Simulation summary

rhombohedral Sb2Te3 in R-3m by r²SCAN+rVV10 → calculated Kane energy of the transition across the least direct gap 0.62 eV
RbSb in P212121, #19 by rVV10 → calculated band gap 0.48 eV; vs measured: band gap 0.88 eV
CuC4N6 in P42/mnm, #136, fixed MnC4N6 cell by PET-OMat-S+D3(BJ) (machine-learned potential) → shear modulus (Hill average) 8.91 GPa, Young's modulus (Hill average) 22.31 GPa, elastic constant C11 5.75 GPa, elastic constant C12 4.56 GPa, elastic constant C13 7.59 GPa, elastic constant C33 172.2 GPa
CuHg2GaSe4 in I-42m, #121, temperature: 300 by HSE06 → lattice thermal conductivity in its best direction at 300 K by the Boltzmann equation in HSE06 1.54 W/(m K), mean lattice thermal conductivity with one isotope of each element at 300 K by the Boltzmann equation in HSE06 1.39 W/(m K), share of the heat-carrying phonons' scattering that is by four-phonon collisions at 300 K by the Boltzmann equation in HSE06 30.0 %, free path beyond which half of the heat is carried at 300 K by the Boltzmann equation in HSE06 33.7 nm, lattice thermal conductivity along a at 300 K by the Boltzmann equation in HSE06 1.54 W/(m K), lattice thermal conductivity along b at 300 K by the Boltzmann equation in HSE06 1.54 W/(m K)
NdRh3C in Pm-3m, #221, hole transport by r²SCAN + spin-orbit coupling (remark: The undoped crystal's own electrons and holes change the coefficient by 10 μV/K or more up to 10²¹ per cm³ at 300 K, up to 10²¹ at 600 K and up to 10²¹ at 900 K, and the second set's often at heavier doping and lower temperature too. Those values, of which some even have their sign reversed, hang on the overlap, and on giving electrons and holes the same relaxation time. r2SCAN can close a real gap. In the DFT code and without spin-orbit coupling, HSE06 gives these bands no gap) → Seebeck coefficient at 300 K (doping 1e+18 per cm³) -7 μV/K, Seebeck coefficient at 300 K (doping 1e+19 per cm³) -7 μV/K, Seebeck coefficient at 300 K (doping 1e+20 per cm³) -7 μV/K, Seebeck coefficient at 300 K (doping 1e+21 per cm³) -4 μV/K
monoclinic Cu2SiS3 in Cc, #9 by r2SCAN → largest Pockels coefficient 3.07 pm/V, largest n3r 69.0 pm/V, largest n3r over the permittivity along the field 7.14 pm/V
wurtzite CdSe in P63mc, #186, (21-30) facet, CdSe termination above CdSe by r²SCAN+rVV10 → surface energy 0.44 J/m²
Ba5Bi2O10 in Cc, #9 by r2SCAN → elastic constant (C44) 22.2 GPa, elastic constant (C55) 23.0 GPa, elastic constant (C66) 26.7 GPa, elastic constant (C15) -2.0 GPa, elastic constant (C25) -4.0 GPa, elastic constant (C35) 1.9 GPa
Co5Si3 in Cmmm, #65 by v2-sregTM → density of states within about 0.2 eV of the Fermi level 0.395 states/eV per atom, spin polarisation near the Fermi level 28.14 %, largest spin moment on one atom 0.648 μB
AgV3O8 in P21/m, #11, (10-1) facet, half a layer of Ag termination above O, from the bulk band edges by HSE06 → surface electron affinity 4.67 eV
theta-Al2O3, silicon dopant on an aluminum site neighboring an aluminum vacancy by r2SCAN (remark: the host may rearrange around Si_Al–v_Al(0)) → binding energy (positive if they attract) (Si_Al(+1) + v_Al(-1) → Si_Al–v_Al(0)) 0.28 eV
Ta2VRh in P4/mmm, #123 by PBEsol (remark: without LO-TO splitting) → highest zone-center phonon 281 cm⁻¹
Hf2WIn in P4/mmm, #123 by PET-OMat-S (machine-learned potential) → bulk modulus 121 GPa
Cs5KTi2O7 in P21, gap: HSE06 by the Bethe-Salpeter equation (on r²SCAN's bands) → binding energy of the lowest singlet exciton by the Bethe-Salpeter equation 1.326 eV, height of the first bright exciton above the lowest singlet 354 meV, separation of the lowest singlet from the first that isn't dark 0.000 meV, total oscillator strength of the first bright exciton 0.27 per nm³, best-polarised oscillator strength of the first bright exciton 0.8 per nm³
BiSbS3 in Pnma, #62, neutral sulfur vacancy, S-rich growth conditions by r²SCAN+rVV10 → formation energy 1.78 eV
RbLiSnO2 in C2/m, #12 by r²SCAN+rVV10 → calculated least direct gap 2.75 eV, calculated band gap with spin-orbit coupling 2.33 eV
Na2ZrCl6 in R-3, sheet, 3 layers by LDA → hole mass (harmonic mean over directions) 6.293 m_e
Ni8N in Fm-3m, spins ferromagnetic by PBEsol → formation energy 0.01 eV per atom
CaV2O6 in P-31m, #162 by r2SCAN → bulk over shear modulus 2.62, longitudinal sound speed 7.01 km/s, transverse sound speed 3.53 km/s, mean sound speed 3.95 km/s, Debye temperature 518 K, minimum lattice thermal conductivity 1.5 W/(m K)
CO2 in R-3c, #167 by HSE06+D3(BJ) → lowest optical phonon at the zone centre (negative if imaginary) 10.41 cm⁻¹
melt-quenched amorphous AsSeS (atomic ratio As:Se:S = 40:10:50) by r²SCAN+rVV10 (remark: a learned potential made the glass; this method failed its lab check; its conductivities tend to be low) → Allen-Feldman thermal conductivity (600 K) 0.183 W/(m K)
Cs2AgPdBr5 in P4/mmm by r²SCAN+rVV10 → electron mass (in the ab plane) 0.33 m_e, electron mass (along c) 0.37 m_e
RuNiCu in Imm2, #44, uniaxial strain ε = +1.6% along [010] by optB88-vdW → volume 12.5 Å³ per atom
Cr2ZrO8 in Pmn21, #31 by r2SCAN → largest shear thickness coupling k2 1.1 %, largest clamped film e31f 0.23 C/m², largest harvesting figure 0.45 GPa
BaN6 in Fddd, #70 by r2SCAN → lattice constant a 6.359 Å, lattice constant b 12.17 Å, lattice constant c 12.47 Å, density 3.047 g/cm³, mean distance to the nearest neighbour 1.412 Å, mean distance from Ba to its 8 nearest neighbours 2.864 Å; vs measured: BaN6 (P21/m): density 3.22 g/cm³
C10H10FeN4O10 in P-1, at 3 GPa by B3LYP → largest spin moment on one atom 3.564 μB
Sn(100) on a tetragonal zirconia-type ZrO2(001) substrate by r²SCAN+rVV10 → spacing 2.52 Å
Zr2CoGa in P21/m, #11, niobium dopant on a zirconium site (16-fold site), 1 out of 16 by HSE06 → density of states within about 0.4 eV of the Fermi level 0.573 states/eV per atom
CuMoTeO6 in P-421m by r²SCAN+U+rVV10 → formation energy -1.37 eV per atom
Sr3Ir4Ge4 in I-43m, #217 by r2SCAN → shear modulus 49.2 GPa, Young's modulus 130 GPa, Poisson ratio 0.32, density 9.58 g/cm³, hydrostatic bulk modulus 122 GPa, universal anisotropy index 0.05
wolframite-type ScNbO4, neutral niobium vacancy, Nb-rich growth conditions by r2SCAN → unrelaxed formation energy 19.14 eV, change of net moment 1 μB
Zr2Pt in I4/mcm, #140 by r2SCAN → nearest neighbours (Pt–Pt) 2.75 Å, nearest neighbours (Zr–Pt) 2.85 Å